Computed values

Mo1 Nb3 Se8 (Pmm2, No. 25)
functional: rev-vdW-DF2
volume of the unit cell: 258.9 Å³
number of formula units Z: 1
volume per atom: 21.58 Å³

TaNbN (Cm)
functional: rev-vdW-DF2
cell volume V: 241.8 Å³
number of formula units Z: 6

O3 Pd1 Sr1 (Pnma, No. 62)
functional: r2SCAN
volume of the conventional unit cell: 249.4 Å³
number of formula units Z: 4

B4 Ba2 O11 Sc2 (C2/c, No. 15)
functional: r2SCAN
unit cell volume: 937.1 Å³
number of formula units Z: 4
volume per atom: 12.33 Å³

Lu2AgCuO4 (P-6m2)
functional: r2SCAN
cell volume: 121.4 Å³
number of atoms in the cell: 8

Cs2 Sr1 Te2 (Ibam, No. 72)
functional: r2SCAN
volume of the conventional unit cell (20 atoms): 1092 Å³

Cd1 Ge1 O6 Zn3 (R3m, No. 160)
functional: PBEsol
cell volume (hexagonal axes): 392.7 Å³
number of formula units Z: 3

Ga8 S1 Se3 Te4 (P3m1, No. 156)
functional: PET-OMat-S+D3(BJ) (machine-learned potential)
unit-cell volume: 427.5 Å³
number of formula units Z: 1
volume per atom: 26.72 Å³

ordered FeTe0.5Se1.5 (Pm, No. 6)
functional: LDA
volume of the unit cell: 101.6 Å³
number of atoms in the cell: 6

O6 Ra4 Th1 (R-3c, No. 167)
functional: r2SCAN
conventional cell volume (hexagonal axes): 1420 Å³
number of atoms in the cell: 66

Ga8 Si48 Te7 (R3m, No. 160)
functional: r2SCAN+D4
unit cell volume (hexagonal axes): 4243 Å³
number of formula units Z: 3
volume per atom: 22.45 Å³

S1 Te2 Zn3 (C222, No. 21)
functional: Stillinger-Weber (force field)
unit cell volume (24 atoms): 610.9 Å³